Within r2SCAN, Reuss's bound at 300 K, NiAs-type ScTe is found to have a Reuss bulk modulus K$_{R}$ at 300 K (r2SCAN) of 61.4 GPa.
B$_{2}$Rh$_{3}$Tm (P6/mmm, hexagonal) was studied in r2SCAN meta-GGA, where its intraband plasma frequency equals 4.93 eV, its √⟨v_F²⟩ equals 5.85 ×10⁵ m/s, its ρ$_{0λ}$ product equals 12.5 ×10⁻¹⁶ Ω m², its smallest intraband plasma frequency equals 2.88 eV, its max. plasma freq. equals 7.50 eV and its ρλ product along the best axis equals 5.77 ×10⁻¹⁶ Ω m².
KDyS$_{2}$(10$\bar{1}$4) covered by HfSe$_{2}$(0001) was studied in r2SCAN+rVV10 with HSE06 band edges (remark: 4f levels left out), where its hole barrier from HfSe$_{2}$ into KDyS$_{2}$ equals -0.0351 eV and its electron barrier from KDyS$_{2}$ into HfSe$_{2}$ equals -2.20 eV.
Within r2SCAN+U, C$_{2}$Ce$_{5}$Cl$_{9}$ (P$\bar{1}$, triclinic) is found to have a normalized first moment of the occupied Cl 3p projected density of states about the VBM of -4.40 eV.
Electrons in AsLi$_{2}$NaO$_{4}$ (Pmn2$_{1}$, orthorhombic) was studied in HSE06 + spin-orbit coupling, where its peak relaxation-time-normalized power factor at 300 K equals 3.0 ×10¹⁰ W/(m K² s), its peak relaxation-time-normalized power factor at 600 K equals 8.2 ×10¹⁰ W/(m K² s) and its peak relaxation-time-normalized power factor at 900 K equals 15 ×10¹⁰ W/(m K² s).
Within r2SCAN meta-GGA, CaH$_{6}$Pt (R$\bar{3}$m, rhombohedral) is found to have a NN Pt–H separation of 1.63 angstrom and a NN Ca–H separation of 2.56 angstrom.
C$_{2}$H$_{8}$N$_{4}$O$_{6}$Zn (P$\bar{1}$, triclinic) was studied in r2SCAN+rVV10, where its 44 component of the elastic stiffness tensor in Voigt notation equals 17.2 GPa, its 55 component of the elastic stiffness tensor in Voigt notation equals 12.7 GPa, its 66 component of the elastic stiffness tensor in Voigt notation equals 9.1 GPa, its 14 component of the elastic stiffness tensor in Voigt notation equals -3.4 GPa, its 15 component of the elastic stiffness tensor in Voigt notation equals -14.9 GPa and its 16 component of the elastic stiffness tensor in Voigt notation equals 9.3 GPa.
Rh$_{5}$Ti (Cmmm, orthorhombic) was studied in HISS, where its electronic density of states near the Fermi level (within about 0.2 eV) equals 0.572 states/eV per atom.
LiZn$_{13}$ (Fm$\bar{3}$c, cubic) was studied in r2SCAN meta-GGA, where its 3d-projected local density of states at the Fermi level per eV per zinc atom equals 0.002.
AlBa$_{2}$Cu$_{2}$F$_{12}$ (P$\bar{1}$, triclinic) was studied in r2SCAN meta-GGA, where its splitting between the top valence band and the next same-spin band equals 1.17 eV.
Within r2SCAN+rVV10, C10H12BN3O2 (Pc) is found to have a hole eff. mass (b direction) of 6.5 m_e, a hole effective mass m$_{h}$* at 6° from [100] of 8.7 m_e and a m$_{h}$* (6° from c*) of 32 m_e.
Within r2SCAN meta-GGA, Ba$_{2}$IrO$_{6}$Rb$_{2}$ (C2/m, monoclinic) is found to have an electron effective mass m$_{n}$* (density of states) of 9.6 m_e, a N$_{C}$ (300 K) of 7.4e+20 cm^-3, an energy separation to the next conduction band of the same spin of 0.02 eV, a hole effective mass of 6.2 m_e, a hole density-of-states effective mass of 7.9 m_e and a valence-band effective DOS at 300 K of 5.6e+20 cm^-3.